Formula	Space group	Method	Result
SrLaAsSe	R3m	r²SCAN+rVV10	rms displacement at 298 K (Se, c) 0.091 Å; rms displacement at 298 K (Se, perpendicular to c) 0.094 Å
Y₅Ge₃	P6₃/mcm, #193	r²SCAN	rms displacement at 298 K (Y, c) 0.092 Å; rms displacement at 298 K (Y, perpendicular to c) 0.084 Å; rms displacement at 298 K (Ge, c) 0.105 Å; rms displacement at 298 K (Ge, perpendicular to c) 0.075 Å
BaCaZnP2	Cmc21	r²SCAN+rVV10	rms displacement at 298 K (Ba, a) 0.095 Å; rms displacement at 298 K (Ba, b) 0.094 Å; rms displacement at 298 K (Ba, c) 0.122 Å; rms displacement at 298 K (Ca, a) 0.090 Å; rms displacement at 298 K (Ca, b) 0.103 Å; rms displacement at 298 K (Ca, c) 0.086 Å
dicalcium ruthenate (Ca₂RuO₄)	P2₁/c, #14	r²SCAN	rms displacement at 298 K (Ca, a) 0.082 Å; rms displacement at 298 K (Ca, b) 0.102 Å; rms displacement at 298 K (Ca, c) 0.110 Å; rms displacement at 298 K (Ru, a) 0.062 Å; rms displacement at 298 K (Ru, b) 0.057 Å; rms displacement at 298 K (Ru, c) 0.061 Å
Ba₂CuZn₂P₃	P6₃/mmc, #194	r²SCAN	rms displacement at 298 K (Ba, c) 0.094 Å; rms displacement at 298 K (Ba, perpendicular to c) 0.091 Å; rms displacement at 298 K (Cu, c) 0.094 Å; rms displacement at 298 K (Cu, perpendicular to c) 0.097 Å; rms displacement at 298 K (Zn, c) 0.097 Å; rms displacement at 298 K (Zn, perpendicular to c) 0.102 Å
BaIn₂O₄	P2₁/m, #11	r²SCAN	rms displacement at 298 K (Ba, a) 0.095 Å; rms displacement at 298 K (Ba, b) 0.086 Å; rms displacement at 298 K (Ba, c) 0.079 Å; rms displacement at 298 K (In, a) 0.063 Å; rms displacement at 298 K (In, b) 0.071 Å; rms displacement at 298 K (In, c) 0.072 Å
sodium tetrachlorogallate (NaGaCl₄)	P2₁2₁2₁, #19	r²SCAN+rVV10	rms displacement at 298 K (Na, a) 0.199 Å; rms displacement at 298 K (Na, b) 0.201 Å; rms displacement at 298 K (Na, c) 0.227 Å; rms displacement at 298 K (Ga, a) 0.136 Å; rms displacement at 298 K (Ga, b) 0.149 Å; rms displacement at 298 K (Ga, c) 0.149 Å
calcium phosphide (Ca₃P₂)	C2/m, #12	r²SCAN+rVV10	rms displacement at 298 K (Ca, a) 0.115 Å; rms displacement at 298 K (Ca, b) 0.106 Å; rms displacement at 298 K (Ca, c) 0.107 Å; rms displacement at 298 K (P, a) 0.115 Å; rms displacement at 298 K (P, b) 0.097 Å; rms displacement at 298 K (P, c) 0.106 Å
AgRhS₂	P2₁/m, #11	r²SCAN	rms displacement at 298 K (Ag, a) 0.186 Å; rms displacement at 298 K (Ag, b) 0.225 Å; rms displacement at 298 K (Ag, c) 0.089 Å; rms displacement at 298 K (Rh, a) 0.068 Å; rms displacement at 298 K (Rh, b) 0.065 Å; rms displacement at 298 K (Rh, c) 0.070 Å
AuInS	P2₁/c, #14	r²SCAN	rms displacement at 298 K (S, a) 0.088 Å; rms displacement at 298 K (S, b) 0.091 Å; rms displacement at 298 K (S, c) 0.121 Å
SrMo₂O₅(SeO₃)₂	P-1, #2	r²SCAN+rVV10	rms displacement at 298 K (Sr, a) 0.120 Å; rms displacement at 298 K (Sr, b) 0.082 Å; rms displacement at 298 K (Sr, c) 0.088 Å; rms displacement at 298 K (Mo, a) 0.088 Å; rms displacement at 298 K (Mo, b) 0.072 Å; rms displacement at 298 K (Mo, c) 0.087 Å
strontium metavanadate (SrV₂O₆)	Pnma, #62	r²SCAN	rms displacement at 298 K (Sr, a) 0.099 Å; rms displacement at 298 K (Sr, b) 0.075 Å; rms displacement at 298 K (Sr, c) 0.090 Å; rms displacement at 298 K (V, a) 0.066 Å; rms displacement at 298 K (V, b) 0.064 Å; rms displacement at 298 K (V, c) 0.084 Å